compound	symmetry	case	theory	remark	result
Mo<sub>2</sub>NbCrO<sub>10</sub>	No. 85	-	r²SCAN+U	-	mass density 4.49 g cm⁻³; signed distance to the hull of all other phases (positive above) 75 meV/atom
Ni<sub>4</sub>BaP<sub>2</sub>	No. 166	-	r2SCAN	-	partial DOS of Ba 5d states at E<sub>F</sub> per eV and Ba atom 0.67; partial DOS of Ni 3d states at E<sub>F</sub> per eV and Ni atom 0.94; partial DOS of P 3p states at E<sub>F</sub> per eV and P atom 0.57
Mo<sub>4</sub>W<sub>2</sub>Ta<sub>3</sub>	No. 164	-	HSE06	-	calculated energy band gap 0.00 eV
Y<sub>2</sub>ZnGeO<sub>6</sub>	No. 148	-	r²SCAN+rVV10	doubtful	harmonic mean of the directional hole effective masses 1.552 m0
SrCoSi	P4/nmm	-	phonons alone in r²SCAN, at 300 K	-	electronic mean free path ℓ at T = 300 K from r²SCAN, with any spin–orbit coupling correction included 13.1 nm; phonon-limited electrical resistivity at 300 K 17.69 μΩ-cm
CuAg<sub>3</sub>F<sub>6</sub>	No. 14	-	r²SCAN + SOC	-	orbital magnetic moment of copper with spins along the b axis 0.052 Bohr magnetons; orbital moment of Cu with magnetisation in the [1 0 0.93] direction 0.055 Bohr magnetons
Ag<sub>2</sub>La<sub>6</sub>N	No. 14	-	r2SCAN	-	ω<sub>p</sub> 1.77 eV; r.m.s. Fermi speed 2.01 ×10⁵ m/s; product of electrical resistivity ρ and carrier mean free path λ 34.0 ×10⁻¹⁶ Ω m²; minimum plasma energy ħω_p 1.56 eV; maximum plasma frequency 1.98 eV; ρλ along the most favorable axis 27.6 ×10⁻¹⁶ Ω m²
Zr4RhGe	I422	-	r2SCAN	-	imaginary dielectric function ε<sub>2</sub> (interband only) at 3 eV 14; imaginary dielectric function ε<sub>2</sub> (interband only) at 5 eV 9.9
VGaO<sub>4</sub>	No. 12	Mg<sub>Ga</sub>	DD-RSH-CAM	-	transition level ε(+/0) measured from the VBM 1.46 eV; transition level ε(+/0) measured down from the CBM 3.37 eV; transition level ε(0/-) measured from the VBM 1.77 eV; transition level ε(0/-) measured down from the CBM 3.06 eV
C<sub>11</sub>H<sub>13</sub>ClN<sub>2</sub>O<sub>2</sub>	No. 4	v<sub>O</sub>, 2a site at x = 0.41, y = 0.95, z = 0.15, in equilibrium with the competing phases the host would decompose into	r²SCAN+rVV10 with HSE06 band edges	-	defect formation energy E^f for a mid-gap Fermi level 0.46 eV
DyBaRbBr<sub>6</sub>	No. 163	-	r²SCAN+rVV10	-	main component V<sub>zz</sub> of the EFG tensor at Rb 1.37 ×10²¹ V/m²; EFG asymmetry parameter η at the Rb site 0.00; abs(C<sub>Q</sub>) for Rb 4.42 MHz; maximum rubidium nuclear quadrupole resonance (NQR) frequency 2.21 MHz; main component V<sub>zz</sub> of the EFG tensor at Ba 5.05 ×10²¹ V/m²; EFG asymmetry parameter η at the Ba site 0.00
BaSrTi2O6	Fm-3m	-	PBE	-	formation energy from the elements -3.11 eV/atom
VCu<sub>3</sub>TeS<sub>3</sub>	No. 160	T/K = 600	r2SCAN	-	κ<sub>ph</sub> ∥ a 3.4 W m⁻¹ K⁻¹; phonon thermal conductivity along b 3.4 W m⁻¹ K⁻¹; c-axis lattice thermal conductivity 3.6 W m⁻¹ K⁻¹
MnKBr<sub>3</sub>	No. 62	-	r²SCAN+U+rVV10	-	electron density-of-states effective mass 2.4 m0; effective density of states for electrons at T = 300 K 9.6e+19 cm^-3; ΔE to next CB (same spin) 0.12 eV; effective mass of holes 4.2 m0; m<sub>h</sub>* (DOS) 3.9 m0; N<sub>v</sub> at 300 K 1.9e+20 cm^-3
IrNiMg<sub>2</sub>As<sub>2</sub>	No. 72	-	r2SCAN	-	unsigned on-site spin magnetic moment (Ni, w/ SOC) 0.29 Bohr magnetons
AuScGe	No. 216	-	r2SCAN	-	highest LO frequency of the IR-active modes 234 cm-1